DFT results

crystal  space group  case  theory  remark  result
hexagonal germania  -  (P_Ge + Hf_Ge) complex  hybrid DFT (HSE06)  the host may rearrange around Hf_Ge–P_Ge(-1)  metastable (0/-1) defect level above the top of the valence band 4.76 eV; metastable (0/-1) defect level below the bottom of the conduction band 0.71 eV
ordered Hf0.5Zr0.5O2  Pc  (V_Zr + V_O) complex, ordered alloy  DFT (r2SCAN)  the host may rearrange around v_O–v_Zr(0)  metastable (0/-1) defect level above the top of the valence band 0.66 eV
baddeleyite-type hafnia  -  (Ta_Hf + S_O) complex  hybrid DFT (HSE06)  S_O–Ta_Hf(+5) may not be converged; the host may rearrange around S_O–Ta_Hf(+5); a level of S_O–Ta_Hf may be missing  metastable (+6/+5) defect level above the top of the valence band 0.14 eV; metastable (+6/+5) defect level below the bottom of the conduction band 5.55 eV; metastable (+5/+4) defect level above the top of the valence band 1.92 eV; metastable (+5/+4) defect level below the bottom of the conduction band 3.77 eV
monoclinic zirconium dioxide  -  (Ge_Zr + C_O) complex  DFT (r2SCAN)  -  metastable (-1/-2) defect level above the top of the valence band 2.36 eV; metastable (-2/-3) defect level above the top of the valence band 4.23 eV